With r²SCAN+rVV10, we obtain for monoclinic K$_{3}$AmAs$_{2}$S$_{8}$ in C2/c, No. 15 an average volume per atom of 27.1 Å³/atom.